DFT results

SCAN+rVV10 gives WHfSSe<sub>2</sub>Te in P3m1, trigonal a D(E) averaged from about 0.4 eV below to about 0.4 eV above E<sub>F</sub> of 0.261 states/eV per atom.
r2SCAN+U predicts that KMn<sub>3</sub>O<sub>6</sub> in C2/c, monoclinic has a ρ of 3.51 g/cc and an E<sub>compound</sub> − E<sub>competing</sub> phases of 8 meV atom⁻¹.
r2SCAN+rVV10 with HSE06 band edges gives Tm on Cd's site in Ag2CdSiTeSe3 in Cm (in the growth that favours it most) a formation energy ΔE<sub>f</sub> with the Fermi level at the center of the bandgap of 1.41 eV.
r2SCAN meta-GGA gives Nb<sub>4</sub>MoMn<sub>5</sub> in P4/mmm, tetragonal a molybdenum site moment of -1.14 Bohr magnetons.
DD-r2SCANH predicts that orthorhombic perovskite LaTmO<sub>3</sub> (remark: 4f levels left out) has a calculated band gap E<sub>g</sub> of 7.45 eV.
GGA-PBEsol predicts that Sc3RhCo2 in I4/mmm (I4/mmm order with 56% unlike pairs) has an average volume per atom of 15.2 Å^3/atom.
HSE06 hybrid DFT gives ScSiTe<sub>3</sub> in R-3, rhombohedral a calculated band gap E<sub>g</sub> of 1.36 eV.
r2SCAN meta-GGA predicts that La<sub>4</sub>InN in Cmcm, orthorhombic has a La 5d partial density of states at the Fermi level per eV per La atom of 0.88, a La 4f partial density of states at the Fermi level per eV per La atom of 0.085, an In 5s partial density of states at the Fermi level per eV per In atom of 0.007, an In 5p partial density of states at the Fermi level per eV per In atom of 0.19 and a N 2p partial density of states at the Fermi level per eV per N atom of 0.055.
r2SCAN+rVV10 gives amorphous Al53Si34Y13 oxide (remark: a learned potential made the glass) an electronic contribution to the dielectric constant of 2.72 and an ε(0) of 7.65.
r2SCAN meta-GGA gives NbFeB<sub>2</sub> in Pnma, orthorhombic (remark: metallic, and in good metals electrons carry most of the heat) a Pugh ratio (K/G) of 1.37, a P-wave velocity V<sub>P</sub> of 8.36 km s⁻¹, a shear-wave speed c<sub>s</sub> of 5.09 km s⁻¹, a mean sound speed of 5.62 km s⁻¹, a T<sub>D</sub> of 782 K and a minimum phonon thermal conductivity of 2.3 W/mK.
HSE06+BSE predicts that K<sub>2</sub>HfHF<sub>5</sub> in Amm2, orthorhombic (under 16 GPa pressure) has a lowest direct exciton binding energy of 1.891 eV, a spectral position of the lowest-energy bright exciton of 5.436 eV, an optical absorption threshold at 10 per micron of 5.253 eV, a R at 589 nm of 7.263 % and a n at 589 nm of 1.738.
r2SCAN meta-GGA predicts that YScO2Se in P21/m (at 600 K) has a κ<sub>lat</sub> of 3.8 W/mK, an isotope-pure lattice thermal conductivity (LTC) of 3.8 W/mK, a κ<sub>L</sub> at 100 nm grain size of 3.0 W/mK, a phonon thermal diffusivity of 1.7 mm²/s, a C<sub>V</sub> of 2.29 MJ/(m³ K) and an anharmonic phonon linewidth as a percentage of phonon frequency (weighted by heat capacity) of 3.5.
r2SCAN meta-GGA gives the 119Sn Mössbauer spectrum of Sr6Ga2Sn in Immm an average Mössbauer isomer shift (IS) referenced to CaSnO<sub>3</sub> or SnO<sub>2</sub> of 1.98 mm/s.
MACE-MPA-0 (machine-learned potential) predicts that Sb<sub>3</sub>Al<sub>2</sub>P<sub>3</sub>As<sub>2</sub> in Imm2, orthorhombic (remark: without LO-TO splitting) has an ω<sub>max</sub>(Γ) of 395 cm^-1.
rev-vdW-DF2 predicts that hafnium disulfide in R-3m, rhombohedral (under 1 GPa pressure) has an average volume per atom of 22.1 Å^3/atom.
r2SCAN meta-GGA gives Y<sub>2</sub>SiTe in R-3m, rhombohedral (remark: without scattering by electrons; metallic, and in good metals electrons carry most of the heat; the lattice part leaves out scattering by electrons, so may be too high) a lattice contribution to the thermal conductivity along a at 300 K (Boltzmann transport, r2SCAN functional) of 12.68 W/mK, a lattice thermal cond. κ<sub>latt</sub> ∥ b (T = 300 K, r2SCAN, Boltzmann eq.) of 12.68 W/mK, a κ<sub>L</sub>,c(300 K) from DFT (r2SCAN) + phonon BTE of 13.55 W/mK, a mean κ<sub>lat</sub> at 300 K with no phonon–isotope scattering (r2SCAN phonon BTE) of 13.73 W/mK and a κ<sub>L</sub> along the highest-κ direction at 300 K (r2SCAN, BTE) of 13.55 W/mK.